crystal & symmetry & theory & result \\
\hline
LaMnNiC2 & I-4m2 & r2SCAN meta-GGA & ε2^inter(0.5 eV) 52; ε2^inter(0.75 eV) 24; ε2^inter(1 eV) 25; ε2^inter(1.25 eV) 26; ε2^inter(1.5 eV) 22; ε2^inter(2 eV) 17 \\
In₃Se & Imm2, #44 & r2SCAN+rVV10 & ε2^inter(3 eV) 16; ε2^inter(5 eV) 4.6 \\
Nb₂TaB₆ & P6/mmm, #191 & r2SCAN meta-GGA & ε2^inter(0.5 eV) 57; ε2^inter(0.75 eV) 30; ε2^inter(1 eV) 24; ε2^inter(1.25 eV) 19; ε2^inter(1.5 eV) 17; ε2^inter(2 eV) 19 \\
SrBi2 & P21/m & r2SCAN+rVV10 & ε2^inter(3 eV) 10; ε2^inter(5 eV) 5.4 \\
Ga₅PtPdCa & Imm2, #44 & r2SCAN meta-GGA & ε2^inter(3 eV) 11; ε2^inter(5 eV) 6.7 \\
Pd₃Y & I4/mmm, #139 & r2SCAN meta-GGA & ε2^inter(3 eV) 19; ε2^inter(5 eV) 8.8 \\
NiAsSe & P213 & r2SCAN meta-GGA & ε2^inter(0.5 eV) 70; ε2^inter(0.75 eV) 22; ε2^inter(1 eV) 16; ε2^inter(1.25 eV) 23; ε2^inter(1.5 eV) 18; ε2^inter(2 eV) 18 \\
AgCu₁₀La & Pmmm, #47 & r2SCAN meta-GGA & ε2^inter(0.5 eV) 118; ε2^inter(0.75 eV) 76; ε2^inter(1 eV) 40; ε2^inter(1.25 eV) 32; ε2^inter(1.5 eV) 23; ε2^inter(2 eV) 14 \\
B19′ CuZr martensite & - & r2SCAN meta-GGA & ε2^inter(3 eV) 12; ε2^inter(5 eV) 6.9 \\
InPd₂SrSi & P4/nmm, #129 & r2SCAN meta-GGA & ε2^inter(3 eV) 5.0; ε2^inter(5 eV) 5.4 \\
ZnRh₅Mg₂P₂ & P4/mbm, #127 & r2SCAN meta-GGA & ε2^inter(3 eV) 9.6; ε2^inter(5 eV) 7.9 \\
La3NiCu3 & Imm2 & r2SCAN meta-GGA & ε2^inter(0.5 eV) 83; ε2^inter(0.75 eV) 62; ε2^inter(1 eV) 42; ε2^inter(1.25 eV) 30; ε2^inter(1.5 eV) 24; ε2^inter(2 eV) 16 \\
Sn₂Au₃Ca & C2/m, #12 & r2SCAN meta-GGA & ε2^inter(0.5 eV) 63; ε2^inter(0.75 eV) 45; ε2^inter(1 eV) 39; ε2^inter(1.25 eV) 33; ε2^inter(1.5 eV) 30; ε2^inter(2 eV) 23 \\
PdMg₃Y₃Si₂ & P6̄2m, #189 & r2SCAN meta-GGA & ε2^inter(3 eV) 13; ε2^inter(5 eV) 6.8 \\
SnTa₄B₃ & P6₃/mmc, #194 & r2SCAN meta-GGA & ε2^inter(0.5 eV) 35; ε2^inter(0.75 eV) 36; ε2^inter(1 eV) 32; ε2^inter(1.25 eV) 30; ε2^inter(1.5 eV) 26; ε2^inter(2 eV) 17 \\
Sn₃AlMg₄Sr₂ & P4̄m2, #115 & r2SCAN meta-GGA & ε2^inter(0.5 eV) 11; ε2^inter(0.75 eV) 8.5; ε2^inter(1 eV) 6.7; ε2^inter(1.25 eV) 14; ε2^inter(1.5 eV) 13; ε2^inter(2 eV) 15 \\